Computed values

formula  space group  theory  result
LiRbSe  P4/nmm  DFT (LDA)  unit-cell volume 147.2 Å³; number of formula units Z 2
orthorhombic lanthanum gallate  Pnma  DFT-PBE  unit-cell volume 245.3 Å³; number of formula units Z 4; volume per atom 12.26 Å³
low cristobalite (silica)  -  DFT-PBEsol  unit-cell volume 179.1 Å³; number of atoms in the cell 12
Ag₂LiSi  Fm3̄m  DFT-PBEsol  unit-cell volume (Z = 4) 235.1 Å³
monoclinic zirconia  P2₁/c  DFT-PBE  unit-cell volume (12 atoms) 145.1 Å³
V2Fe3Al3  Immm  DFT (r2SCAN)  unit-cell volume 205.1 Å³; number of formula units Z 2
chalcopyrite silver gallium telluride  -  DFT-PBEsol  unit-cell volume (Z = 4) 476.1 Å³
TaMoCo8Al2  P3m1  SevenNet-l3i5 (machine-learned potential)  unit-cell volume (12 atoms) 146.6 Å³
SnSi3C2Ge2  Cm  DFT-PBE  unit-cell volume 269.8 Å³; number of formula units Z 2
YYbI₅  R3m  r2SCAN+rVV10  unit-cell volume (hexagonal axes, Z = 3) 887.7 Å³
HfNb2Zn  P4/mmm  DFT (r2SCAN)  unit-cell volume (4 atoms) 71.52 Å³
AlB₄Sb₅  R3m  DFT-PBE  unit-cell volume (hexagonal axes, 30 atoms) 612.5 Å³; volume per atom 20.42 Å³